Calculated properties

Formula	Symmetry	Case	Functional	Remark	Result
CaBeGe	No. 194	-	DFT (r2SCAN)	-	modulus of rigidity (G) 56 GPa; E 131 GPa
non-crystalline Ge₃₂As₃₈Te₃₀ (at.%)	-	-	r2SCAN+rVV10	a learned potential made the glass; its conductivities tend to be high	Cahill-Pohl minimum thermal conductivity at 300 K 0.34 W m-1 K-1; Cahill–Pohl κ_min in the high-temperature limit 0.35 W m-1 K-1; longitudinal speed of sound 2.76 km s⁻¹; vT 1.56 km s⁻¹
BaCu₂Ge₂	No. 129	-	DFT (r2SCAN)	-	nearest-neighbour Cu–Ge distance 2.51 Å; nearest-neighbour Ba–Ge distance 3.38 Å
Nb₂C (niobium hemicarbide)	No. 164	conduction-band electrons	r2SCAN + spin-orbit coupling	The undoped crystal's own electrons and holes change the coefficient by 10 μV/K or more up to 10²¹ per cm³ at 300 K, up to 10²¹ at 600 K and up to 10²¹ at 900 K, and the second set's often at heavier doping and lower temperature too. Those values hang on the overlap, and on giving electrons and holes the same relaxation time. r2SCAN can close a real gap. HSE06 gives these bands no gap	S (300 K, doping 1e+18 cm⁻³) -24 μV K⁻¹; S (300 K, doping 1e+19 cm⁻³) -25 μV K⁻¹; S (300 K, doping 1e+20 cm⁻³) -25 μV K⁻¹; S (300 K, doping 1e+21 cm⁻³) -25 μV K⁻¹
Re₄S₄Te₃Se	No. 160	-	hybrid DFT (HSE06)	-	computed min. direct gap 1.045 eV
Mo₉O₂₅	No. 7	-	r2SCAN+U	-	electron band mass 1.90 m_0
BaCaAu2In2	P-3m1	(10-10) surface, ending in BaCa over AuIn and, on the other side, ending in AuIn over AuIn	DFT (r2SCAN)	-	average surface formation energy 0.89 J/m²; mean tensile surface stress τ (in-plane average) 0.1 N/m
LaSi₂P₆	No. 36	V_La, 4a position with (x, y, z) = (0, 0.31, 0.98)	r2SCAN with HSE06 band edges	further charges may be stable	ZPL for capture of a valence-band hole (initial charge state -3) 1.00 eV; reorganisation energy λ for hole capture by a centre of charge -3 0.10 eV; peak emission energy Eem for hole capture at charge -3 (if radiative) 0.90 eV; emission FWHM at 300 K for hole capture in charge state -3 0.17 eV
La₃Cu₄Ge₄	No. 71	-	DFT (r2SCAN)	-	absorptive part of the interband relative permittivity at 3 eV 17; absorptive part of the interband relative permittivity at 5 eV 9.7
Fr4Tl5As	I4	-	DFT (r2SCAN)	-	ΔEf -0.24 eV/atom
Ga₄GeSb₂Te	No. 121	V_Te, at the allowed chemical potentials that minimize its formation energy	r2SCAN+rVV10 with HSE06 band edges	further charges may be stable	formation energy in the +2 charge state with the Fermi level at the valence band maximum 2.33 eV; formation energy in the +1 charge state with the Fermi level at the valence band maximum 2.51 eV; formation energy in the 0 charge state with the Fermi level at the valence band maximum 2.47 eV
cubic InP(111)B/orthorhombic PbBr₂(001)	-	-	r2SCAN+rVV10	-	work of separation W_sep 0.461 J/m²; shortest interatomic distance across the interface 2.68 Å; interfacial dipole shift 0.347 eV
BiFeCr₂O₈	No. 12	-	r2SCAN+U	-	effective DOS Nv (T = 300 K) 4.9e+19 cm⁻³; VB1–VB2 splitting in the spin channel of the VBM 0.44 eV; E_VBM − E_VBM(opposite spin) 0.31 eV
trigonal silver fulminate (AgCNO)	No. 148	-	hybrid DFT (HSE06)	-	computed bandgap 4.29 eV
Zr3WN6	Cmc21	(110) surface, ending in N over ZrN	DFT (r2SCAN)	-	surface energy 0.97 J/m²
AuV₂O₆	No. 72	-	r2SCAN+U	-	occupation n_5d per Au atom 9.1; VBM-referenced center of mass of the occupied Au 5d partial DOS -3.83 eV; occupation n_3d per V atom 2.9; VBM-referenced center of mass of the occupied V 3d partial DOS -4.69 eV; occupation n_2p per O atom 4.8; VBM-referenced center of mass of the occupied O 2p partial DOS -3.95 eV